r2SCAN+rVV10 with HSE06 band edges predicts that Be vacancy in Cd4BeSe5 in I-4 (in the growth that favours it most) (remark: further charges may be stable) has a formation energy with Fermi level in mid gap of 1.51 eV.
DFT-r2SCAN gives Ta₃S₅ in P1, triclinic an energy of formation of -1.24 eV per atom.
r2SCAN+rVV10 gives FeAu₃In₂₀Se₃₂ in C2, monoclinic (remark: the magnetic order is undecided) a largest atomic moment of 3.07 μB, a magnetisation of 0.02 T, a size of the spin polarisation at Fermi level of 64 % and a lead of parallel spins over the best other order of -1 meV per magnetic atom.
RPA+ on r2SCAN's orbitals predicts that Y migration by the vacancy mechanism in SnO2 (rutile, on Sn's site, paired with a vacancy of Sn, charge -5) (remark: r2SCAN's barrier changed by -0.40 eV from the smaller supercell to the larger, so it may not be converged in the cell's size; The guest and the vacancy have formal charges of one sign, so they may repel, and be kept together only by the definition; this method missed its lab check) has a migration barrier (in all three dimensions) of 2.49 eV.